compound	space group	system	theory	remark	result
BaY2NiO5	Immm	-	r²SCAN+U	-	Ba-projected mean phonon frequency 94 cm-1; Y-projected mean phonon frequency 196 cm-1; Ni-projected mean phonon frequency 231 cm-1; O-projected mean phonon frequency 371 cm-1
tetragonal LaFe2P2	I4/mmm	-	r2SCAN	-	magnetization M 0.00 μB per atom
orthorhombic TiSn7O16	Immm	Ti_{i} center	r²SCAN with HSE06 band edges	further charges may be stable	trap level E_t − E_v (+4/+3) 1.98 eV; trap depth E_c − E_t (+4/+3) 1.41 eV; trap level E_t − E_v (+3/+2) 2.94 eV; trap level E_t − E_v (+2/+1) 3.33 eV; trap depth E_c − E_t (+2/+1) 0.06 eV
AgTaWO6	R3	holes	HSE06 + SOC	-	thermoelectric power at 600 K and a carrier density of 1e+18 cm⁻³ 809 μV/K; thermoelectric power at 600 K and a carrier density of 1e+19 cm⁻³ 611 μV/K; thermoelectric power at 600 K and a carrier density of 1e+20 cm⁻³ 412 μV/K; thermoelectric power at 600 K and a carrier density of 1e+21 cm⁻³ 213 μV/K
monoclinic LaRuO4F	C2/m	-	r2SCAN	-	formation enthalpy -2.24 eV/atom
orthorhombic La3PtSi3	Imm2	-	r2SCAN	-	saturation magnetization 0.042 T; spin polarization of the density of states at the Fermi level 23 %
tetragonal Y3Li2Ag	P4/mmm	-	PBEsol	-	lowest q = 0 optical phonon frequency ν_opt (minus sign if imaginary) 68.36 cm-1; e-ph resistivity at 300 K (I ∥ ab) 29.38 uOhm cm; phonon-limited resistivity along the c axis at 300 K 49.12 uOhm cm; electron-phonon coupling constant λ 0.342; mean free path l_e of conduction electrons at 300 K 4.639 nm
tetragonal Ga2GeTe	I-42d	-	r²SCAN+rVV10	-	atomic volume 26.1 Å3/atom
zincblende Si0.5Ge0.5	-	F_{i}–P_{Ge} pair, ordered alloy	HSE06	shallow levels aren't counted	charge state with the lowest formation energy at every E_F in the gap 0 e
monoclinic C11H10O5	P21	-	r²SCAN+rVV10	-	elastic constant C44 5.0 GPa; elastic constant C55 5.8 GPa; elastic constant C66 -0.2 GPa; elastic constant C15 -1.2 GPa; elastic constant C25 -0.6 GPa; elastic constant C35 6.2 GPa
boron arsenide (110)/lanthanum fluorosulfide (001) interface	-	-	r²SCAN+rVV10 with HSE06 band edges	-	VBO (BAs relative to LaSF) 2.19 eV; CBO (BAs relative to LaSF) 1.59 eV
P63/mmc V2AlC(0001) on I4/mmm CsAuCl3(112)	-	-	r²SCAN+rVV10	this method failed a lab check: work of separation	interface separation energy 2.97 J m⁻²
tetragonal Zr2Pd9Bi	P4/mmm	-	r2SCAN	-	density of states at the Fermi energy including spin-orbit interaction 0.26 per eV per atom
orthorhombic AuInTe2	Pbcn	neutral v_{In} center, 32-site supercell	r²SCAN+D3(BJ)	-	calculated highest occupied to lowest unoccupied eigenvalue gap 0.000 eV
trigonal LiLaTe2	P3m1	-	r2SCAN	-	hole effective mass (harmonic mean over directions) 0.589 mₑ
Ti2GeC MAX phase	P63/mmc	-	r2SCAN	-	Ti 3d projected DOS at the Fermi level (states/eV per Ti atom) 0.63; Ge 4s projected DOS at the Fermi level (states/eV per Ge atom) 0.011; Ge 4p projected DOS at the Fermi level (states/eV per Ge atom) 0.19; C 2p projected DOS at the Fermi level (states/eV per C atom) 0.038
cubic TiCo7	Fm-3m	-	r2SCAN	-	density ρ 8.44 g cm⁻³; atomisation energy per atom 4.77 eV/atom; Fermi-level density of states 0.49 per eV per atom
triclinic Y3Ni2Rh4	P-1	-	r2SCAN	-	avg. Bader charge (Y) 1.60 e; avg. Bader charge (Ni) -0.44 e; avg. Bader charge (Rh) -0.98 e
CoSn2	Fm-3m	-	r2SCAN	-	Co 3d projected DOS at the Fermi level (states/eV per Co atom) 0.86; Sn 5s projected DOS at the Fermi level (states/eV per Sn atom) 0.076; Sn 5p projected DOS at the Fermi level (states/eV per Sn atom) 0.29
tetragonal Mg3Ag4Ga	I4/mmm	-	r2SCAN	-	density of electronic states at ε_F 0.20 per eV per atom
amorphous silicon calcium oxynitride (Si0.94Ca0.06O1.248N0.461)	-	-	r²SCAN+rVV10	a learned potential made the glass; the cells have voids	Cahill-Pohl minimum thermal conductivity at 300 K 1.2 W/m·K; Cahill-Pohl minimum thermal conductivity at high temperature 1.4 W/m·K; compressional wave velocity 6.64 km/s; transverse sound velocity 3.94 km/s
triclinic ordered AgInS1.5Te0.25Se0.25	P1	-	MS0	-	effective mass of electrons 0.10 mₑ
orthorhombic ordered AgGa0.5Al0.5	Pmm2	-	r2SCAN	-	density of electronic states at ε_F 0.25 per eV per atom
tetragonal Ba2Zn3In4Ga	P-4m2	-	r2SCAN	-	electric field gradient V_zz at Ba 3.70 ×10²¹ V/m²; η_Q(Ba) 0.67; Ba quadrupolar coupling constant C_Q (absolute value) 21.1 MHz; highest ν_NQR(Ba) 11.3 MHz; electric field gradient V_zz at Ga -4.97 ×10²¹ V/m²; η_Q(Ga) 0.00